CdZnTeSe in I212121
functional: r2SCAN+rVV10
energy above the convex hull: 44 meV atom⁻¹
atomization energy per atom: 2.68 eV per atom
ρ: 5.68 g/cc
heat of formation with spin-orbit effects included: -0.624 eV per atom

trigonal BeZnS2 (beryllium zinc sulfide) in P3m1, -1% [1-100] uniaxial strain
functional: WC
strain-induced change in total energy: 0.688 meV atom⁻¹
uniaxial tensile stress (negative in compression): -1.155 GPa

orthorhombic NaLaGa4S8 (sodium lanthanum gallium sulfide) in Fddd, La on the Na site, growth conditions most conducive to defect formation
functional: r2SCAN with HSE06 band edges
remark: further charges may be stable
formation energy with the Fermi level at midgap: -0.31 eV

Zn2Cd3Te5 in I-4m2
functional: PET-OMat-S (machine-learned potential)
remark: without LO-TO splitting
maximum zone-center phonon frequency (no LO-TO splitting): 176 cm^-1

triclinic C14H12O8S4 in P-1, under biaxial strain of +2% in the (001) plane, other dimensions fixed
functional: r2SCAN+D3(BJ)
remark: doubtful
effective mass of electrons: 3.27 m_0

RhIn2 in Fm-3m, on the lattice of AuIn2
functional: BEEF-vdW
remark: without LO-TO splitting
maximum zone-center phonon frequency (no LO-TO splitting): 94 cm^-1

tetragonal Hf2ZrTiN4 (hafnium zirconium titanium nitride) in P4/mmm, Nb substituting for Zr, 1-in-4 replacement
functional: PET-MAD-S 1.6 (machine-learned potential)
substitution energy: 1.42 eV

monoclinic CaAlTaO5 (calcium aluminum tantalum oxide) in C2/c, Ta-site vacancy, growth conditions most conducive to defect formation
functional: r2SCAN with HSE06 band edges
defect formation energy at the valence band maximum (q = -5): 20.73 eV

tetragonal Y2HfIr4Ge3 (yttrium hafnium iridium germanide) in P-4m2
functional: r2SCAN meta-GGA
C_abs/V of a small sphere in water (400–700 nm): 12 μm²/μm³
C_abs/V of a small sphere in water (700–1350 nm): 6.4 μm²/μm³

monoclinic NbWS2Te2 in Cm, sheet, 2-layer-thick film
functional: r2SCAN+D3(BJ)-ATM
cleavage energy: 0.39 J/m^2

monoclinic C12H13F3N2O4 in P21
functional: r2SCAN+rVV10
average Bader volume of C: 8.6 Å^3
average Bader volume of H: 5.2 Å^3
average Bader volume of O: 16.0 Å^3
average Bader volume of N: 12.8 Å^3
average Bader volume of F: 15.1 Å^3

TiSn3O8 in Immm
functional: r2SCAN meta-GGA
average Bader volume of Ti: 7.0 Å^3
average Bader volume of Sn: 9.8 Å^3
average Bader volume of O: 13.0 Å^3